Computed values

Within SevenNet-l3i5 (machine-learned potential), ZnSiN2 (space group No. 166) is found to have a lowest zone-centre optic mode frequency (negative when imaginary) of -57.77 cm^-1. Cs7CdBC57 (space group Pm) (wavelength: 633, thickness: 10) was studied in r²SCAN, for the best-conducting or the mean polarisation, where its lowest plasmon energy ħω_p (highest-conductivity or averaged polarization) equals 1.94 eV. Within derived from the RPA on formation and cohesion (on PBEsol's orbitals), Ba2TiO4 (space group No. 42) is found to have a RPA formation energy per O atom of -5.63 eV. ZnGeTeO6 (space group No. 149) was studied in GGA-PBE, where its m*_DOS,h equals 12.354 m₀ and its energy separation to the next band at the valence band maximum equals 0.45 eV.